Calculated properties

[SevenNet-0 (machine-learned potential)] RhSb₃Se₃S₅ (space group Cm, monoclinic) (remark: doubtful: it includes the strain energy of another functional's geometry): ΔH_mix relative to RhSb₃S₈ (R-3m) and RhSb₃Se₈ (R-3m) = 0.105 meV per atom